First-principles data

We ran DFT-r2SCAN on BaZnO2 (space group Pnma) and found that its average Ba Bader charge is 1.54 e, its average Zn Bader charge is 1.18 e and its average O Bader charge is -1.36 e.
When Cs3LiPa3Se8 (space group R-3m) is calculated with r²SCAN+rVV10, the average Cs Bader charge is 0.80 e, the average Li Bader charge is 0.91 e, the average Pa Bader charge is 2.11 e and the average Se Bader charge is -1.20 e.
When Ca2Cu4Ga5 (space group No. 71) is calculated with DFT-r2SCAN, the average Ca Bader charge is 1.37 e, the average Cu Bader charge is -0.37 e and the average Ga Bader charge is -0.25 e.
We ran r²SCAN+rVV10 on Ba4As3 (space group I-43d) and found that its average Ba Bader charge is 1.27 e and its average As Bader charge is -1.69 e.
We ran DFT-r2SCAN on Rb2LiIrF6 (space group Fm-3m) and found that its average Rb Bader charge is 0.91 e, its average Li Bader charge is 0.93 e, its average Ir Bader charge is 1.69 e and its average F Bader charge is -0.74 e.
We ran DFT-r2SCAN on Au3Cs4Na (space group No. 25) and found that its average Cs Bader charge is 0.65 e, its average Na Bader charge is 0.18 e and its average Au Bader charge is -0.92 e.
We ran r²SCAN+U on F6FeFrV (space group No. 74) and found that its average Fr Bader charge is 0.96 e, its average Fe Bader charge is 1.62 e, its average V Bader charge is 2.12 e and its average F Bader charge is -0.78 e.
We ran DFT-r2SCAN on BiCo2SbTi2 (space group No. 6) and found that its average Ti Bader charge is 1.35 e, its average Co Bader charge is -0.92 e, its average Bi Bader charge is -0.44 e and its average Sb Bader charge is -0.43 e.